Simulation summary

MgTiNi2Bi2 [I-42d, no. 122], (001) facet, no spin; r²SCAN; surface energy σ: 1.24 J/m²
Mg2Ag4In3 [R-3m, no. 166]; r²SCAN; ε′(633 nm): -11; ε″(633 nm): 25
RbZn2(BO3)Br2 [R32, no. 155]; r²SCAN; elastic stiffness C11: 87.3 GPa; elastic stiffness C12: 36.3 GPa; elastic stiffness C13: 21.3 GPa; elastic stiffness C33: 32.5 GPa; elastic stiffness C44: 6.3 GPa; elastic stiffness C14: 3.5 GPa
Sr8Ca [I4/mmm, no. 139], (100) facet, 12.4 Å film; r2SCAN+rVV10; theoretical VBM–CBM gap: 0.00 eV